compound; symmetry; system; theory; result
AlVO4; Cmcm; electrons; HSE06 with spin–orbit coupling; "Seebeck coefficient at 300 K (doping 1e+18 per cm³) -753 μV/K; Seebeck coefficient at 300 K (doping 1e+19 per cm³) -555 μV/K; Seebeck coefficient at 300 K (doping 1e+20 per cm³) -363 μV/K; Seebeck coefficient at 300 K (doping 1e+21 per cm³) -202 μV/K"
chalcopyrite CuBS2; -; -; r²SCAN+rVV10; volume 13.9 Å³/atom